First-principles data

C in Al10Ga26N36
functional: HSE06 level and multiphonon plus radiative capture, with detailed balance
DLTS T_max: 514 K